Within r²SCAN+U, MnO (manganese oxide) [I-4m2] is found to have a volumetric mass density of 4.46 g/cm^3 and a formation energy ΔEcp relative to the most competing phases of -59 meV atom⁻¹. Measurements on MnO (manganosite, Fm-3m) find a density of 5.364 g/cm³ (printed as specific gravity).
CaSn2 intermetallic [R-3m] was studied in r²SCAN, where its volumetric mass density equals 4.88 g/cm^3, its cohesive energy (E_coh) equals 3.42 eV per atom and its DOS at EF equals 0.169 per eV per atom.
LiCaC2N [P1] was studied in r²SCAN, where its volumetric mass density equals 2.26 g/cm^3 and its cohesive energy (E_coh) equals 5.21 eV per atom.
Within r²SCAN, TaVMn intermetallic [Amm2] is found to have a volumetric mass density of 11.03 g/cm^3, a formation energy ΔEcp relative to the most competing phases of 22 meV atom⁻¹, a cohesive energy (E_coh) of 5.44 eV per atom and a DOS at EF of 0.68 per eV per atom.